DFT results

When monoclinic Ta2Te3 [C2/m] is calculated with rev-vdW-DF2, the monolayer ionization potential is 4.81 eV, the isolated-layer net areal moment density m/A is 0 μB per nm², the theoretical band gap shift of the free-standing single layer relative to the bulk is 0.00 eV and the work function difference ΔΦ between the two faces of a free-standing layer is 0.00 eV.